According to Boltzmann equation in the hybrid HSE06, ZrSnO4 [Cmmm] has a share of the lattice thermal conductivity that is tunnelling between modes at 300 K by the Boltzmann equation in HSE06 of 0.99 %, a ratio of the lattice thermal conductivity in HSE06 at 300 K in the best direction to that in the worst of 1.62, a lattice thermal conductivity in HSE06 at 300 K in the worst direction of 24.84 W/(m K), a mean width of the phonons, as a share of their frequency, in HSE06 at 300 K of 1.3 % and a mean lattice thermal conductivity at 300 K by the Boltzmann equation in HSE06 of 30.45 W/(m K).